Calculated properties

When Ti2ScAg2S6 in P-31m is calculated with r²SCAN, the volume is 19 Å³/atom.
When Cs2GeCl2F2 in Pnma is calculated with DD-r2SCANH with spin-orbit coupling, the excess of the least direct gap over the band gap by DD-r2SCANH is 0.00 eV.
We ran PET-OMAD-S (machine-learned potential) on ordered Al0.6Ga0.4Sb0.4As0.6 in Cm (+1% (001) biaxial strain) and found that its volume is 25 Å³/atom.
When Li4Sr2AsPH2 in Amm2 is calculated with PBEsol, the density is 3.173 g/cm³, the mean distance to the nearest neighbour is 2.206 Å, the lattice constant a is 7.160 Å, the lattice constant b is 4.149 Å, the lattice constant c is 10.96 Å and the mean distance from As to its 6 nearest neighbours is 2.566 Å.
We ran r²SCAN on Zn5Cu2Ni5 in C2/m and found that its volume is 12 Å³/atom.
We ran r2SCAN shifted to the HSE06 gap on Pd2GdNaF8 in I422 and found that its onset of direct absorption at 1 per μm is 3.59 eV, its calculated onset above band gap is 0.24 eV, its onset of direct absorption at 10 per μm is 6.85 eV, its direct absorption at 589 nm is 0.00 per μm and its efficiency of an ideal solar cell 0.5 μm thick by direct absorption is 0.9 %.
We ran HSE06 on SnNi9Si2 in P4/mmm and found that its sizes of the largest moments within atomic spheres (Ni) is 0.35 μB.
We ran r²SCAN on Au2AgKF8 in I-4 and found that its energy of formation is -1.6 eV/atom.
We ran PET-OMAD-S (machine-learned potential) on SnPdTe2 in R-3m (remark: without LO-TO splitting) and found that its top optical phonon is 126 cm-1.
When AlMo2Sc in F-43m is calculated with r²SCAN, the electrons per atom (filled shells, Sc 3d) is 1.9, the band centre from the Fermi level (filled shells, Sc 3d) is -1.88 eV, the electrons per atom (filled shells, Mo 4d) is 5.3, the band centre from the Fermi level (filled shells, Mo 4d) is -1.81 eV, the electrons per atom (filled shells, Al 3p) is 2.4 and the band centre from the Fermi level (filled shells, Al 3p) is -2.37 eV.
When Rh3BaGeB in Cmcm is calculated with r²SCAN, the unscreened plasma energy of free electrons is 2.07 eV, the least unscreened plasma energy over polarisations is 1.76 eV, the lowest plasmon is 12.72 eV, the sunlight absorbed by an opaque piece is 49 %, the daylight through a 10 nm film is 26 % and the width of hyperbolic range is 0.00 eV.
When YCu2GeP in I4mm is calculated with OFR2, the density of states within about 0.2 eV of the Fermi level is 0.465 states/eV per atom.